{"formula": "chalcopyrite copper aluminum disulfide", "case": "on the lattice of CuGaS2", "xc": "PBEsol", "polycrystalline shear modulus in the Voigt-Reuss-Hill approximation [GPa]": 36.17, "VRH-averaged elastic modulus E [GPa]": 95.29, "elastic stiffness constant C11 [GPa]": 116.8, "elastic stiffness constant C12 [GPa]": 70.37, "elastic stiffness constant C13 [GPa]": 72.69}
{"formula": "TiNiP", "sg": "Pnma", "xc": "r2SCAN", "spin polarization P of the electric current (P < 0 for minority spin) [%]": 0.0, "minimum plasma frequency over all directions [eV]": 1.87, "largest plasma energy ħω_p along any direction [eV]": 2.58, "ρλ product [10⁻¹⁶ Ω m²]": 20.5, "ρλ along the best axis [10⁻¹⁶ Ω m²]": 15.0, "ρλ figure of merit along the least favorable axis [10⁻¹⁶ Ω m²]": 27.7}
{"formula": "K3Au4Zn5", "sg": "P-3m1", "xc": "r²SCAN+rVV10", "largest plasma energy ħω_p along any direction [eV]": 6.06, "difference between the maximum and minimum plasma frequencies [eV]": 4.27}
{"formula": "LiCu2I3", "sg": "P3m1", "xc": "HSE06", "computed minimum direct energy gap [eV]": 3.04}
{"formula": "InTiAsO6", "sg": "P312", "case": "compare: mixture", "xc": "LDA", "band gap calculated within the local density approximation [eV]": 2.16}
{"formula": "Li2FeO3", "sg": "P-1", "xc": "PBEsol+DMFT at 600 K", "magnetic-ion contribution to the states at the poorer edge of that gap [%]": 44}
{"formula": "Ta3C3SeCl", "sg": "R-3m", "xc": "r²SCAN+rVV10", "theoretical density [g/cm³]": 9.46, "ΔE vs. competing phases [meV atom⁻¹]": 384, "cohesive energy [eV/atom]": 6.99, "DOS(EF) [per eV per atom]": 0.07}
{"formula": "NaTaO2", "sg": "P63/mmc", "xc": "r²SCAN, averaged at 300 K", "avg. mh* [m_e]": 0.71}
{"formula": "ScYAlN3", "sg": "P3m1", "xc": "PBEsol", "remark": "doubtful: the gap is so narrow that the bands may be inverted", "effective mass of electrons [m_e]": 0.27}
{"formula": "NiTc2O8", "sg": "P-3", "xc": "r2SCAN", "E_f [eV/atom]": -1.46}
{"formula": "TlIn2Cl3", "sg": "Cmcm", "xc": "r2SCAN", "largest principal effective mass of holes [m_e]": 2.08, "hole density-of-states effective mass [m_e]": 0.92, "energy separation to the next band at the valence band maximum [eV]": 0.95, "minimum splitting between the top two valence bands near the VBM [eV]": 0.66, "mean in-plane effective mass of holes mh* [m_e]": 0.34}
{"formula": "AgAl", "sg": "P6_3/mmc", "xc": "PBEsol", "cell length a [Å]": 2.924, "cell parameter along the c axis [Å]": 8.779, "theoretical density [g/cm³]": 6.888, "nearest-neighbor distance averaged over all atoms [Å]": 2.769}